According to r2SCAN+rVV10, Sb2Te3 [#164] has a NN Sb–Te separation of 3.00 Å. According to DFT-r2SCAN, the cesium silver cerium fluoride Cs2Ag3CeF12 [#5] has a NN Ag–F separation of 2.07 Å, a NN Ce–F separation of 2.16 Å and a NN Cs–F separation of 3.04 Å. At the DFT-r2SCAN level, Mg3Ni2Sn [Fd-3m] shows a NN Ni–Sn separation of 2.57 Å and a NN Mg–Ni separation of 2.74 Å. At the DFT-r2SCAN level, the Fe-Co-Ga compound Fe14CoGa [#65] shows a shortest Fe–Fe distance of 2.45 Å, a NN Fe–Co separation of 2.47 Å and a NN Fe–Ga separation of 2.48 Å. At the DFT-r2SCAN level, Fe2ZrGa [Pmma] shows a shortest Fe–Fe distance of 2.40 Å, a NN Fe–Ga separation of 2.51 Å and a NN Fe–Zr separation of 2.71 Å. According to r2SCAN+rVV10, C17H14BrMnN2O4S [P-1] has a NN Mn–Br separation of 2.54 Å. At the r2SCAN+rVV10 level, C8H16CdCl4N6 [P-1] shows a NN N–H separation of 1.03 Å, a NN C–H separation of 1.09 Å, a shortest N–N distance of 1.30 Å, a NN C–N separation of 1.32 Å, a NN H–Cl separation of 2.19 Å and a NN Cd–Cl separation of 2.54 Å. At the DFT-r2SCAN level, the potassium barium thorium oxide K2BaThO4 [#10] shows a NN Th–O separation of 2.27 Å, a NN Ba–O separation of 2.65 Å and a NN K–O separation of 2.78 Å. According to DFT-r2SCAN, the Mg-Pd-Cu compound Mg4Pd2Cu [#166] has a NN Mg–Pd separation of 2.64 Å and a NN Mg–Cu separation of 2.73 Å. At the DFT-r2SCAN level, the barium hafnium zirconium oxide Ba3HfZr2O9 [#164] shows a NN Hf–O separation of 2.09 Å, a NN Zr–O separation of 2.10 Å and a NN Ba–O separation of 2.97 Å. According to DFT-r2SCAN, La3YGe2C [Immm] has a NN Y–C separation of 2.41 Å, a NN La–C separation of 2.48 Å and a NN La–Ge separation of 3.15 Å. According to DFT-r2SCAN, K2PbBi2O6 [C2/m] has a NN Pb–O separation of 2.07 Å, a NN Bi–O separation of 2.22 Å and a NN K–O separation of 2.70 Å. According to r2SCAN+rVV10, C35H38O5 [#1] has a NN H–O separation of 0.97 Å, a NN C–H separation of 1.08 Å, a NN C–O separation of 1.23 Å and a shortest C–C distance of 1.39 Å. At the r2SCAN+U level, the chromium oxide Cr2O3 [#206] shows a NN Cr–O separation of 1.96 Å. According to DFT-r2SCAN, LiGaSiO4 [Pna21] has a NN Si–O separation of 1.63 Å, a NN Ga–O separation of 1.83 Å and a NN Li–O separation of 1.98 Å. At the DFT-r2SCAN level, the scandium iridium gallium silicide Sc2Ir4GaSi3 [#115] shows a NN Ir–Si separation of 2.29 Å, a NN Ir–Ga separation of 2.44 Å and a NN Sc–Ir separation of 3.06 Å. At the r2SCAN+U level, PuH2CP2O6 [#12] shows a NN H–C separation of 1.10 Å, a NN P–O separation of 1.52 Å and a NN Pu–O separation of 2.29 Å. At the DFT-r2SCAN level, the barium strontium technetium oxide BaSrTcO4 [#107] shows a NN Tc–O separation of 1.99 Å, a NN Ba–O separation of 2.56 Å and a NN Sr–O separation of 2.58 Å. According to r2SCAN+rVV10, Ni5GeSe2 [#139] has a NN Ni–Se separation of 2.32 Å, a NN Ni–Ge separation of 2.48 Å and a shortest Ni–Ni distance of 2.48 Å. According to DFT-r2SCAN, Zr3IrPt2Al3 [P-62m] has a NN Pt–Al separation of 2.58 Å, a NN Ir–Al separation of 2.62 Å and a NN Zr–Ir separation of 2.74 Å. At the DFT-r2SCAN level, the scandium palladium silicide Sc2Pd3Si4 [#64] shows a NN Pd–Si separation of 2.42 Å and a NN Sc–Si separation of 2.84 Å. At the DFT-r2SCAN level, Mg4Rh2GeSi [#187] shows a NN Rh–Ge separation of 2.43 Å, a NN Rh–Si separation of 2.43 Å and a NN Mg–Rh separation of 2.83 Å. According to DFT-r2SCAN, the V-Ru-In compound V2Ru3In [#123] has a NN V–Ru separation of 2.51 Å and a NN Ru–In separation of 2.87 Å. At the r2SCAN+U+rVV10 level, the potassium sodium chromium bromide K3Na3CrBr8 [#12] shows a NN Cr–Br separation of 2.60 Å, a NN Na–Br separation of 2.94 Å and a NN K–Br separation of 3.20 Å.